chalcopyrite CuAlSe2; HSE06+D3; volume of the unit cell (Z = 4) 335.7 Å³
Rb2S (space group Pnma); r²SCAN+rVV10; conventional cell volume 408.8 Å³; number of formula units Z 4; volume per atom 34.07 Å³